First-principles data

crystal; symmetry; method; mean atomic volume [Å3/atom]
Fe5Ir; P-62m; r2SCAN; 13